First-principles data

Pd3TlH (Pm-3m), conduction-band electrons; r²SCAN + spin-orbit coupling (remark: The undoped crystal's own electrons and holes change the coefficient by 10 μV/K or more up to 10²¹ per cm³ at 300 K, up to 10²¹ at 600 K and up to 10²¹ at 900 K, and the second set's often at heavier doping and lower temperature too. Those values, of which some even have their sign reversed, hang on the overlap, and on giving electrons and holes the same relaxation time. r2SCAN can close a real gap. HSE06 gives these bands no gap); thermoelectric power (TEP) at 600 K with doping of 1e+18 per cubic centimetre: 17 uV/K; thermoelectric power (TEP) at 600 K with doping of 1e+19 per cubic centimetre: 16 uV/K; thermoelectric power (TEP) at 600 K with doping of 1e+20 per cubic centimetre: 16 uV/K; thermoelectric power (TEP) at 600 K with doping of 1e+21 per cubic centimetre: 12 uV/K